Within PBEsol, Ni5Pd4 [I4/mmm] is found to have a phonon-limited resistivity at 300 K of 2.5 μΩ cm. intermetallic CuAg [P3̄m1, #164] was studied in r2SCAN, where its phonon-limited resistivity at 300 K equals 3.4 μΩ cm. Within PBEsol, intermetallic Mg₃Sc [P6₃/mmc, #194] is found to have a phonon-limited resistivity at 300 K of 22.8 μΩ cm. zirconium niobium gallium carbide (ZrNbGaC) [P6̄m2, #187] was studied in r2SCAN, where its phonon-limited resistivity at 300 K equals 51.0 μΩ cm. Within PBEsol, EuPdIn2 [Cmcm] is found to have a phonon-limited resistivity at 300 K of 20.0 μΩ cm. Within r2SCAN, intermetallic SrAg₂Al [R3m, #160] (constrained to the SrAg₂Zn lattice) is found to have a phonon-limited resistivity at 300 K of 17.6 μΩ cm. Zr₃CN₂ [Immm, #71] was studied in r2SCAN, where its phonon-limited resistivity at 300 K equals 14.2 μΩ cm. Hf₂AlN MAX phase [P6₃/mmc, #194] was studied in PBEsol + SOC, where its phonon-limited resistivity at 300 K equals 20.0 μΩ cm.